Computed values

With r2SCAN meta-GGA, we obtain for CaCuAs (#194) a conventional cell volume (Z = 2) of 119.0 Å³.

Calculations on ordered Si₀.₅Sn₀.₅ (#164) with DFT (PBE) yield a volume of the conventional unit cell of 110.2 Å³ and a number of atoms in the cell of 4.